When AgBi₂O₂I₃ (space group No. 139) is calculated with r2SCAN+rVV10, the volume of the unit cell is 409.3 Å³ and the number of formula units Z is 2.